Simulation summary

r2SCAN+rVV10 predicts that KPdH2Cl8 (P-1) has an electron mass (along a) of 2.4 m_e and an electron mass (at 8° from the normal to the ac plane) of 20 m_e.
r²SCAN predicts that Ir2TiIn (P4/mmm) has a nearest neighbours (Ir–Ti) of 2.65 Å and a nearest neighbours (Ir–In) of 2.89 Å.
r2SCAN+rVV10 predicts that UYLiS₄ (Imma) has a volume of 25.0 Å³/atom.
r²SCAN predicts that CuLuBaS₃ (Cmcm) has a r2SCAN gap without the coupling of 1.37 eV.
r²SCAN predicts that La2Ni3IrGa4 (P-4m2) has a computed band gap with spin-orbit coupling of 0.00 eV.
r²SCAN predicts that CaAl12Si4O27 (P-3) (at 600 K) has a lattice thermal conductivity within one 100 nm grain (a) of 4.5 W/(m K), a lattice thermal conductivity within one 100 nm grain (b) of 4.5 W/(m K) and a lattice thermal conductivity within one 100 nm grain (c) of 4.2 W/(m K).
r²SCAN gives Mo₂WNb (Immm) a states at the Fermi level per eV per atom of its element (Nb 4d) of 0.31, a states at the Fermi level per eV per atom of its element (W 5d) of 0.28 and a states at the Fermi level per eV per atom of its element (Mo 4d) of 0.36.
HSE06 predicts that Mg3ZnO4 (Pm-3m) has a formation energy of -2.46 eV/atom.